Zn5Al2S8 [No. 119], conduction-band electrons / r2SCAN + spin-orbit coupling / S (600 K, doping 1e+18 cm⁻³) -403 μV K⁻¹ / S (600 K, doping 1e+19 cm⁻³) -214 μV K⁻¹ / S (600 K, doping 1e+20 cm⁻³) -85 μV K⁻¹
LaScO2S [P4mm], holes / r2SCAN + spin-orbit coupling / S (600 K, doping 1e+18 cm⁻³) 653 μV K⁻¹ / S (600 K, doping 1e+19 cm⁻³) 456 μV K⁻¹ / S (600 K, doping 1e+20 cm⁻³) 269 μV K⁻¹ / S (600 K, doping 1e+21 cm⁻³) 123 μV K⁻¹